breyite (monocalcium silicate) in P-1, O(i) center / r²SCAN with HSE06 band edges / zero-phonon line for electron capture in charge state -1 3.51 eV / relaxation energy for electron capture in charge state -1 1.68 eV / average phonon energy for electron capture in charge state -1 75 meV / HR factor S, lower limit (e⁻ capture, charge state -1) 22.5 / classical ΔE_b for nonradiative electron capture at charge -1 0.50 eV / PL peak position for radiative electron capture by the -1 charge state 1.83 eV
Ba3Lu4O9 in R3, -2.4% biaxial strain in the (10-10) plane / r2SCAN (remark: doubtful: two programs disagree under PBEsol) / energy relative to the unstrained structure 13.73 meV/atom
Mg2CdZn2Se5 in Imm2, (152) slab, outermost layer Mg2CdZn2Se5, subsurface Mg2CdZn2Se5 / r²SCAN+rVV10 / avg. surface energy γ_s 0.56 J m-2 / mean direction-averaged surface stress (tensile positive) 0.2 N/m
Rb2Re3S6 in C2/c / r2SCAN / NN S–S separation 2.14 angstrom / closest Re–S contact distance 2.38 angstrom / closest Rb–S contact distance 3.18 angstrom
PbMnCl4 in I4_1/amd / r²SCAN+U+rVV10 / mean atomic volume 30 Å³ per atom
AgZnPS4 in Pna21, interstitial S / HSE06 / transition level (0/2-) above E_v 2.70 eV / transition level (0/2-) below E_c 0.69 eV
Li2Ni(CO3)2 in P2_1/c / r²SCAN+U / ⟨q_Bader⟩(Li) 0.92 e / ⟨q_Bader⟩(Ni) 1.35 e / ⟨q_Bader⟩(C) 2.36 e / ⟨q_Bader⟩(O) -1.32 e
AgIn5Ga2 in Cmcm / r2SCAN / intensity reflection coefficient at 450 nm 86 % / intensity reflection coefficient at 550 nm 87 % / intensity reflection coefficient at 633 nm 87 % / intensity reflection coefficient at 650 nm 87 %